Simulation summary

compound & space group & method & remark & result \\
\hline
RbScCr2O8 & P-3m1, no. 164 & r2SCAN meta-GGA & - & cell volume (12 atoms) 205.1 Å³ \\
TaCr2Ga & P4/mmm, no. 123 & PET-OMat-S (machine-learned potential) & - & unit-cell volume (4 atoms) 57.14 Å³; volume per atom 14.28 Å³ \\
L10 PdAu & - & PET-MAD-S 1.6 (machine-learned potential) & - & cell volume V (Z = 1) 32.64 Å³; volume per atom 16.32 Å³ \\
RbGdHgSe3 & Cmcm & r2SCAN meta-GGA & - & unit cell volume 735.6 Å³; number of formula units Z 4 \\
RhIrCuSn & F-43m & DFT (PBEsol) & - & unit cell volume 232.6 Å³; number of atoms in the cell 16 \\
NbNiAs2 & Pnma & r2SCAN+rVV10 & - & unit cell volume (Z = 4) 244.8 Å³ \\
CuSbSe2 & Pm, no. 6 & r2SCAN+rVV10 & - & unit cell volume (4 atoms) 100.2 Å³ \\
α-SnSe & Pnma & rev-vdW-DF2 & - & volume of the conventional unit cell 218.8 Å³; number of formula units Z 4 \\
CsScH2P2O8 & P21/c, no. 14 & r2SCAN meta-GGA & - & cell volume (Z = 4) 724.2 Å³ \\
CoI3 & C2/m, no. 12 & r2SCAN+rVV10 & - & volume of the conventional unit cell 497.5 Å³; number of formula units Z 4 \\
Sn5Ge3Te4 & Cm, no. 8 & SCAN+rVV10 & - & cell volume V 776.2 Å³; number of atoms in the cell 24 \\
SbOBr & C2/m, no. 12 & r2SCAN+D4 & - & unit-cell volume (12 atoms) 289.1 Å³ \\
3R-ZrCl2 & R3m, no. 160 & DFT (PBE) & - & conventional cell volume (hexagonal axes) 227.3 Å³; number of formula units Z 3; volume per atom 25.26 Å³ \\
Ga3Te & Fm-3m & DFT-LDA & - & volume of the conventional unit cell 331.9 Å³; number of formula units Z 4 \\
Ni2SeTe & P-3m1 & PW91 & - & conventional cell volume (8 atoms) 136.9 Å³ \\
Cs4Cd2SnSi & Amm2, no. 38 & DFT-LDA & - & volume of the conventional unit cell (16 atoms) 631.6 Å³ \\
ZrTe2 & Pa-3, no. 205 & r2SCAN+D3(BJ) & - & unit cell volume (Z = 4) 361.1 Å³; volume per atom 30.09 Å³ \\
BaGeTeO6 & P-6c2, no. 188 & r2SCAN+rVV10 & - & unit cell volume 260.6 Å³; number of formula units Z 2 \\
Ta5TiWCo5 & Cm, no. 8 & DFT (PBEsol) & not the ground state & conventional cell volume (Z = 2) 342.5 Å³ \\
HfTiO4 & C2/m, no. 12 & r2SCAN meta-GGA & - & volume of the conventional unit cell 315.0 Å³; number of atoms in the cell 24 \\
La6ZnIn2 & P-62m & r2SCAN meta-GGA & - & cell volume (9 atoms) 292.7 Å³; volume per atom 32.52 Å³ \\
cubic AlAs & - & DFT-LDA & - & unit cell volume 180.0 Å³; number of atoms in the cell 8 \\
CoScZrO5 & P-1, no. 2 & r2SCAN+U & - & unit cell volume (64 atoms) 684.2 Å³ \\
HfZr3O8 & R-3m, no. 166 & DFT (PBE) & - & unit cell volume (hexagonal axes, 36 atoms) 399.5 Å³ \\